Simulation summary

formula	space group	functional	energy above the convex hull [meV/atom]	energy of cohesion [eV atom⁻¹]	mass per unit volume [g/cc]
Ba3SrO4	Cmmm	r2SCAN	24	5.20	5.77
Cu9V4O18Cl2	P-1	r2SCAN	0.0	4.77	4.27